LaMo<sub>2</sub>Si<sub>2</sub>C [P4/mmm] by hybrid DFT (HSE06) -> lowest optical phonon at the zone centre (negative if imaginary) 130.9 cm⁻¹
Cs2Cd2SnTe4 [C2/m], -1% uniaxial strain along [100] by DFT (r2SCAN) -> lowest optical phonon at the zone centre (negative if imaginary) 19.64 cm⁻¹, mean electronic relative permittivity 7.071, long-wavelength refractive index (mean over directions) 2.659
LiGdPtGe<sub>2</sub> [I-4m2] by SevenNet-l3i5 (machine-learned potential) -> lowest optical phonon at the zone centre (negative if imaginary) 65.33 cm⁻¹
La<sub>3</sub>ZnAl<sub>3</sub>Si<sub>2</sub> [P-62m] by DFT (PBEsol) -> lowest optical phonon at the zone centre (negative if imaginary) 79.73 cm⁻¹, resistivity from phonons at 300 K (in the basal plane) 67.23 μΩ cm, resistivity from phonons at 300 K (along c) 85.17 μΩ cm, electron-phonon coupling constant λ 0.371, electrons' mean free path at 300 K 5.047 nm
IrRh<sub>2</sub>Zn [Cmmm] by DFT (PBEsol) -> lowest optical phonon at the zone centre (negative if imaginary) 75.35 cm⁻¹
InClBr<sub>2</sub> [P1] by r2SCAN+D3(BJ) -> lowest optical phonon at the zone centre (negative if imaginary) 56.28 cm⁻¹
SrPbSO<sub>6</sub> [P312], lattice fixed to that of CaPbSO<sub>6</sub> by HISS+SOC -> lowest optical phonon at the zone centre (negative if imaginary) 27.64 cm⁻¹
ScMoCr<sub>4</sub> [F-43m] by DFT (r2SCAN) -> lowest optical phonon at the zone centre (negative if imaginary) 187.7 cm⁻¹
LaScCuSi2 [I-4m2] by PET-MAD-S 1.6 (machine-learned potential) -> lowest optical phonon at the zone centre (negative if imaginary) 78.65 cm⁻¹
Y<sub>2</sub>InBiO<sub>7</sub> [Ama2] by DFT (r2SCAN) -> lowest optical phonon at the zone centre (negative if imaginary) 74.82 cm⁻¹, mean electronic relative permittivity 4.649, long-wavelength refractive index (mean over directions) 2.156
half-Heusler ZrCoAs, biaxial ε<sub>∥</sub> = -2.4%, (001) plane by PET-OMat-S (machine-learned potential) -> lowest optical phonon at the zone centre (negative if imaginary) 201.8 cm⁻¹, mean lattice thermal conductivity at 300 K 21.34 W/(m K), lattice thermal conductivity across the c axis at 300 K 22.03 W/(m K), lattice thermal conductivity along the c axis at 300 K 19.95 W/(m K), mean lattice thermal conductivity at 300 K with a single isotope of each element 22.00 W/(m K)
Cd2HgS2Te [Imm2], +1.5% biaxial strain in the (010) plane by hybrid DFT (HSE06) -> lowest optical phonon at the zone centre (negative if imaginary) 33.01 cm⁻¹